| formula | symmetry | method | result |
|---|---|---|---|
| Cs2AuRhCl6 | Fm-3m | PET-OMat-S (machine-learned potential) | wavenumber of the lowest-lying optical phonon at the Brillouin zone centre (negative if imaginary) 41.04 cm^-1 |
| Ag1 Ga3 P2 Se2 | P-4m2, no. 115 | PET-OMAD-S (machine-learned potential) | wavenumber of the lowest-lying optical phonon at the Brillouin zone centre (negative if imaginary) 40.10 cm^-1; κ_l,avg (300 K) 2.924 W/(m·K); in-plane (⊥ c) lattice thermal conductivity at room temperature 3.715 W/(m·K); lattice contribution to the c-axis thermal conductivity at room temperature 1.341 W/(m·K); mean phonon thermal conductivity κ_ph at room temperature, excluding phonon-isotope scattering 2.963 W/(m·K) |